Simulation summary

Sc2Mn3Si4 (space group P2_1/c) by DFT-r2SCAN (remark: metallic, and in good metals electrons carry most of the heat) -> B/G 1.08, compressional wave velocity 6.53 km s⁻¹, transverse sound velocity 4.20 km s⁻¹, mean acoustic wave velocity 4.62 km s⁻¹, Debye characteristic temperature 563 K, minimum lattice thermal conductivity 1.4 W/m·K
Mn2Co4GaSn (space group R-3m) by DFT-r2SCAN (remark: metallic, and in good metals electrons carry most of the heat) -> B/G 1.85, compressional wave velocity 5.79 km s⁻¹, transverse sound velocity 3.25 km s⁻¹, mean acoustic wave velocity 3.62 km s⁻¹, Debye characteristic temperature 466 K, minimum lattice thermal conductivity 1.3 W/m·K
Ca2LaNi2 (space group C2/c) by DFT-r2SCAN (remark: metallic, and in good metals electrons carry most of the heat) -> B/G 2.50, compressional wave velocity 3.40 km s⁻¹, transverse sound velocity 1.74 km s⁻¹, mean acoustic wave velocity 1.95 km s⁻¹, Debye characteristic temperature 196 K, minimum lattice thermal conductivity 0.44 W/m·K
SrCa2Pd6PtB2 (space group R-3m) by DFT-r2SCAN (remark: metallic, and in good metals electrons carry most of the heat) -> B/G 2.36, compressional wave velocity 4.64 km s⁻¹, transverse sound velocity 2.42 km s⁻¹, mean acoustic wave velocity 2.70 km s⁻¹, Debye characteristic temperature 314 K, minimum lattice thermal conductivity 0.80 W/m·K
Ba2Ag2Ga3 (space group C2/m) by DFT-r2SCAN (remark: metallic, and in good metals electrons carry most of the heat) -> B/G 1.96, compressional wave velocity 3.08 km s⁻¹, transverse sound velocity 1.70 km s⁻¹, mean acoustic wave velocity 1.89 km s⁻¹, Debye characteristic temperature 190 K, minimum lattice thermal conductivity 0.41 W/m·K
In5Sn4Bi (space group P4/mmm) by DFT-r2SCAN (remark: metallic, and in good metals electrons carry most of the heat) -> B/G 7.16, compressional wave velocity 2.69 km s⁻¹, transverse sound velocity 0.92 km s⁻¹, mean acoustic wave velocity 1.05 km s⁻¹, Debye characteristic temperature 104 K, minimum lattice thermal conductivity 0.28 W/m·K
Ni4Cu3 (space group I4/mmm) by DFT-r2SCAN (remark: metallic, and in good metals electrons carry most of the heat) -> B/G 2.35, compressional wave velocity 5.70 km s⁻¹, transverse sound velocity 2.97 km s⁻¹, mean acoustic wave velocity 3.33 km s⁻¹, Debye characteristic temperature 447 K, minimum lattice thermal conductivity 1.3 W/m·K
Zr3Pd2PtZn3 (space group P-62m) by DFT-r2SCAN (remark: metallic, and in good metals electrons carry most of the heat) -> B/G 3.46, compressional wave velocity 4.63 km s⁻¹, transverse sound velocity 2.12 km s⁻¹, mean acoustic wave velocity 2.39 km s⁻¹, Debye characteristic temperature 274 K, minimum lattice thermal conductivity 0.74 W/m·K
Ag2SiS3 (space group Cc) by DFT-r2SCAN -> B/G 4.16, compressional wave velocity 4.14 km s⁻¹, transverse sound velocity 1.77 km s⁻¹, mean acoustic wave velocity 2.00 km s⁻¹, Debye characteristic temperature 215 K, minimum lattice thermal conductivity 0.56 W/m·K
SnSbBS4 (space group P21) by r2SCAN+rVV10 -> B/G 1.65, compressional wave velocity 3.14 km s⁻¹, transverse sound velocity 1.82 km s⁻¹, mean acoustic wave velocity 2.01 km s⁻¹, Debye characteristic temperature 210 K, minimum lattice thermal conductivity 0.46 W/m·K
W3Mn3C (space group Fd-3m) by DFT-r2SCAN (remark: metallic, and in good metals electrons carry most of the heat) -> B/G 1.44, compressional wave velocity 5.41 km s⁻¹, transverse sound velocity 3.25 km s⁻¹, mean acoustic wave velocity 3.59 km s⁻¹, Debye characteristic temperature 458 K, minimum lattice thermal conductivity 1.2 W/m·K
C22H24N2NiO8 (space group P-1) by r2SCAN+rVV10 -> B/G 2.21, compressional wave velocity 5.00 km s⁻¹, transverse sound velocity 2.66 km s⁻¹, mean acoustic wave velocity 2.97 km s⁻¹, Debye characteristic temperature 432 K, minimum lattice thermal conductivity 1.4 W/m·K
CuMg2V2O8 (space group P21/c) by DFT-r2SCAN -> B/G 1.98, compressional wave velocity 7.01 km s⁻¹, transverse sound velocity 3.86 km s⁻¹, mean acoustic wave velocity 4.30 km s⁻¹, Debye characteristic temperature 575 K, minimum lattice thermal conductivity 1.7 W/m·K
Y2Co2Ru (space group C2/c) by DFT-r2SCAN (remark: metallic, and in good metals electrons carry most of the heat) -> B/G 2.99, compressional wave velocity 4.49 km s⁻¹, transverse sound velocity 2.16 km s⁻¹, mean acoustic wave velocity 2.43 km s⁻¹, Debye characteristic temperature 274 K, minimum lattice thermal conductivity 0.70 W/m·K
Y4GeAsTe2 (space group P2/m) by r2SCAN+rVV10 (remark: metallic, and in good metals electrons carry most of the heat) -> B/G 1.52, compressional wave velocity 4.79 km s⁻¹, transverse sound velocity 2.83 km s⁻¹, mean acoustic wave velocity 3.14 km s⁻¹, Debye characteristic temperature 312 K, minimum lattice thermal conductivity 0.65 W/m·K
Ba2La2Cu2Ti2O11 (space group P4/mmm) by DFT-r2SCAN -> B/G 1.78, compressional wave velocity 6.30 km s⁻¹, transverse sound velocity 3.57 km s⁻¹, mean acoustic wave velocity 3.97 km s⁻¹, Debye characteristic temperature 504 K, minimum lattice thermal conductivity 1.4 W/m·K
BaSrAg2In2 (space group P-3m1) by DFT-r2SCAN (remark: metallic, and in good metals electrons carry most of the heat) -> B/G 2.63, compressional wave velocity 2.99 km s⁻¹, transverse sound velocity 1.50 km s⁻¹, mean acoustic wave velocity 1.68 km s⁻¹, Debye characteristic temperature 160 K, minimum lattice thermal conductivity 0.34 W/m·K
InZr4Te8 (space group R-3m) by r2SCAN+rVV10 (remark: metallic, and in good metals electrons carry most of the heat) -> B/G 1.15, compressional wave velocity 2.94 km s⁻¹, transverse sound velocity 1.87 km s⁻¹, mean acoustic wave velocity 2.05 km s⁻¹, Debye characteristic temperature 191 K, minimum lattice thermal conductivity 0.36 W/m·K
Y2SbP (space group R-3m) by r2SCAN+rVV10 (remark: metallic, and in good metals electrons carry most of the heat) -> B/G 1.56, compressional wave velocity 5.21 km s⁻¹, transverse sound velocity 3.07 km s⁻¹, mean acoustic wave velocity 3.40 km s⁻¹, Debye characteristic temperature 342 K, minimum lattice thermal conductivity 0.72 W/m·K
SrCaAs2 (space group P-62m) by r2SCAN+rVV10 -> B/G 1.62, compressional wave velocity 4.65 km s⁻¹, transverse sound velocity 2.70 km s⁻¹, mean acoustic wave velocity 3.00 km s⁻¹, Debye characteristic temperature 293 K, minimum lattice thermal conductivity 0.60 W/m·K
BaYAgSe2S (space group Cmcm) by r2SCAN+rVV10 -> B/G 1.72, compressional wave velocity 4.14 km s⁻¹, transverse sound velocity 2.37 km s⁻¹, mean acoustic wave velocity 2.63 km s⁻¹, Debye characteristic temperature 266 K, minimum lattice thermal conductivity 0.57 W/m·K
Y3AuO (space group Cmcm) by DFT-r2SCAN (remark: metallic, and in good metals electrons carry most of the heat) -> B/G 2.10, compressional wave velocity 4.44 km s⁻¹, transverse sound velocity 2.40 km s⁻¹, mean acoustic wave velocity 2.68 km s⁻¹, Debye characteristic temperature 288 K, minimum lattice thermal conductivity 0.67 W/m·K
Co2RhAl8 (space group Immm) by DFT-r2SCAN (remark: metallic, and in good metals electrons carry most of the heat) -> B/G 1.92, compressional wave velocity 7.15 km s⁻¹, transverse sound velocity 3.96 km s⁻¹, mean acoustic wave velocity 4.41 km s⁻¹, Debye characteristic temperature 548 K, minimum lattice thermal conductivity 1.5 W/m·K
Gd7RuI12 (space group R-3) by r2SCAN+rVV10 -> B/G 1.62, compressional wave velocity 2.64 km s⁻¹, transverse sound velocity 1.53 km s⁻¹, mean acoustic wave velocity 1.70 km s⁻¹, Debye characteristic temperature 152 K, minimum lattice thermal conductivity 0.29 W/m·K